DFT results

Q: What does DFT-r2SCAN give for orthorhombic NbW3Mo4 intermetallic in Pmmm, No. 47?
A: The modulus of rigidity is 130 GPa, the E-modulus is 336 GPa, the Poisson's ratio is 0.30, the crystallographic density Dx is 13.4 g/cm^3, the bulk modulus is 277 GPa and the universal anisotropy index (5G_V/GR + KV/KR − 6) is 0.20.

Q: What does DFT-r2SCAN give for orthorhombic Y2AgIn2 intermetallic in Amm2, No. 38?
A: The modulus of rigidity is 33.9 GPa, the E-modulus is 86.9 GPa, the Poisson's ratio is 0.28, the crystallographic density Dx is 6.93 g/cm^3, the bulk modulus is 64.9 GPa and the universal anisotropy index (5G_V/GR + KV/KR − 6) is 0.39.

Q: What does DFT-PBEsol give for trigonal HgBi2 intermetallic in P-3m1, No. 164?
A: The modulus of rigidity is 12 GPa and the E-modulus is 32 GPa.

Task: estimate the DFT-r2SCAN result for cubic Sc4O3N in Pm-3m, No. 221.
Answer: modulus of rigidity 138 GPa, E-modulus 336 GPa, Poisson's ratio 0.22, crystallographic density Dx 4.55 g/cm^3, bulk modulus 200 GPa and universal anisotropy index (5G_V/GR + KV/KR − 6) 0.17

Q: What does DFT-r2SCAN give for orthorhombic hafnium zirconium nitride (HfZrN) in Pmn21, No. 31?
A: The modulus of rigidity is 105 GPa and the E-modulus is 266 GPa.

Q: What does DFT-r2SCAN give for Ga3AlO6 in R-3?
A: The modulus of rigidity is 115 GPa and the E-modulus is 296 GPa.

Q: What does r²SCAN+rVV10 give for tetragonal Y5SbTe4 in I4/mmm, No. 139?
A: The modulus of rigidity is 27.8 GPa, the E-modulus is 73.1 GPa, the Poisson's ratio is 0.31, the crystallographic density Dx is 6.13 g/cm^3, the bulk modulus is 63.1 GPa and the universal anisotropy index (5G_V/GR + KV/KR − 6) is 2.0.

Task: estimate the DFT-r2SCAN result for tetragonal CaIn15Sn4 intermetallic in P4/mmm, No. 123.
Answer: modulus of rigidity 3.8 GPa, E-modulus 10.9 GPa, Poisson's ratio 0.45, crystallographic density Dx 6.98 g/cm^3, bulk modulus 40.3 GPa and universal anisotropy index (5G_V/GR + KV/KR − 6) 3.9

Q: What does DFT-r2SCAN give for hexagonal yttrium nickel arsenide (Y2Ni12As7) in P-6, No. 174?
A: The modulus of rigidity is 53.5 GPa, the E-modulus is 144 GPa, the Poisson's ratio is 0.35, the crystallographic density Dx is 8.20 g/cm^3, the bulk modulus is 159 GPa and the universal anisotropy index (5G_V/GR + KV/KR − 6) is 0.07.

Q: What does DFT-r2SCAN give for tetragonal Sr2Pd3ZnGa4 intermetallic in P-4m2, No. 115?
A: The modulus of rigidity is 20.7 GPa, the E-modulus is 57.2 GPa, the Poisson's ratio is 0.38, the crystallographic density Dx is 6.95 g/cm^3, the bulk modulus is 80.4 GPa and the universal anisotropy index (5G_V/GR + KV/KR − 6) is 0.99.

Task: estimate the DFT-r2SCAN result for Zr5Ir in C2/m.
Answer: modulus of rigidity 45.4 GPa, E-modulus 119 GPa, Poisson's ratio 0.31, crystallographic density Dx 8.45 g/cm^3, bulk modulus 105 GPa and universal anisotropy index (5G_V/GR + KV/KR − 6) 0.50

Q: What does DFT-PBEsol give for rhombohedral manganese cobalt silicide (Mn3CoSi4) in R3, No. 146?
A: The modulus of rigidity is 144 GPa and the E-modulus is 356 GPa.

Q: What does DFT-r2SCAN give for Ti2Pt2Cu2InAl in P-4m2?
A: The modulus of rigidity is 44.8 GPa, the E-modulus is 123 GPa, the Poisson's ratio is 0.38, the crystallographic density Dx is 10.4 g/cm^3, the bulk modulus is 169 GPa and the universal anisotropy index (5G_V/GR + KV/KR − 6) is 5.3.

Q: What does DFT-r2SCAN give for tetragonal calcium gold fluoride (CaAu2F8) in P4/mcc, No. 124?
A: The modulus of rigidity is 17.8 GPa, the E-modulus is 41.8 GPa, the Poisson's ratio is 0.18, the crystallographic density Dx is 5.49 g/cm^3, the bulk modulus is 19.9 GPa and the universal anisotropy index (5G_V/GR + KV/KR − 6) is 0.50.

Task: estimate the r²SCAN+U result for tetragonal strontium cobalt vanadate in I41cd, No. 110.
Answer: modulus of rigidity 45 GPa and E-modulus 117 GPa

Q: What does r²SCAN+rVV10 give for triclinic CsZrPS5 in P-1, No. 2?
A: The modulus of rigidity is 7.3 GPa, the E-modulus is 18.6 GPa, the Poisson's ratio is 0.27, the crystallographic density Dx is 3.13 g/cm^3, the bulk modulus is 9.8 GPa and the universal anisotropy index (5G_V/GR + KV/KR − 6) is 4.8.

Task: estimate the DFT-r2SCAN result for monoclinic Mg3PdO2(BO3)2 in C2/m, No. 12.
Answer: modulus of rigidity 76.8 GPa, E-modulus 197 GPa, Poisson's ratio 0.28, crystallographic density Dx 4.04 g/cm^3, bulk modulus 150 GPa and universal anisotropy index (5G_V/GR + KV/KR − 6) 0.92

Q: What does DFT-r2SCAN give for monoclinic PZT 75/25 in Pm, No. 6?
A: The modulus of rigidity is 52 GPa and the E-modulus is 138 GPa.

Task: estimate the DFT-r2SCAN result for tetragonal W2Re2Al3 intermetallic in I4/mmm, No. 139.
Answer: modulus of rigidity 132 GPa and E-modulus 334 GPa

Task: estimate the DFT-r2SCAN result for CaScRh in P4/nmm.
Answer: modulus of rigidity 22.9 GPa, E-modulus 60.5 GPa, Poisson's ratio 0.32, crystallographic density Dx 4.40 g/cm^3, bulk modulus 56.4 GPa and universal anisotropy index (5G_V/GR + KV/KR − 6) 0.59

Q: What does r²SCAN+rVV10 give for orthorhombic CaPbMgSnTe4 in Pmmm, No. 47?
A: The modulus of rigidity is 28 GPa and the E-modulus is 69 GPa.

Q: What does r²SCAN+rVV10 give for triclinic C11H15N3O5 in P-1, No. 2?
A: The modulus of rigidity is 5.8 GPa, the E-modulus is 15.6 GPa, the Poisson's ratio is 0.34, the crystallographic density Dx is 1.52 g/cm^3, the bulk modulus is 14.6 GPa and the universal anisotropy index (5G_V/GR + KV/KR − 6) is 5.0.

Q: What does DFT-r2SCAN give for trigonal Li2Ni3Zn4 intermetallic in P-3m1, No. 164?
A: The modulus of rigidity is 41 GPa and the E-modulus is 110 GPa.

Q: What does r²SCAN+rVV10 give for La4Tc3O10(OH)4 in C2?
A: The modulus of rigidity is 53 GPa and the E-modulus is 138 GPa.